When L21 Co2FeSi (300 K) is calculated with r²SCAN, the 3rd-order/2nd-order force ratio in percent for thermal displacements with classical statistics is 14, the percent of heat-carrying phonon scattering due to four-phonon processes is 9 and the percentage of κ_lat carried by phonon coherences is 1.